monoclinic AlPt<sub>2</sub>Sn in P2<sub>1</sub>/m
functional: r²SCAN
unit cell volume (Z = 2): 144.2 Å³
volume per atom: 18.03 Å³

trigonal B<sub>3</sub>I<sub>2</sub>Li<sub>2</sub>N<sub>3</sub> in P321
functional: rev-vdW-DF2
volume of the unit cell (10 atoms): 179.1 Å³

orthorhombic AuSiSr in Pmma
functional: GGA-PBEsol
unit-cell volume: 143.3 Å³
number of formula units Z: 2
volume per atom: 23.88 Å³

rhombohedral NpO<sub>6</sub>Sb in R-3
functional: GGA-PBEsol
volume of the unit cell (hexagonal axes): 344.9 Å³
number of atoms in the cell: 24
volume per atom: 14.37 Å³

LaRh3B2 in P6/mmm
functional: GGA-PBEsol
conventional cell volume: 80.12 Å³
number of atoms in the cell: 6

Mn7Al2 in P-3m1
functional: GGA-PBEsol
remark: doubtful
unit cell volume (9 atoms): 100.2 Å³

CrV2MoN4 in P3m1
functional: PET-OMat-S (machine-learned potential)
conventional cell volume (Z = 1): 70.69 Å³
volume per atom: 8.836 Å³

W in Im-3m
functional: optB86b-vdW
cell volume V: 31.74 Å³
number of atoms in the cell: 2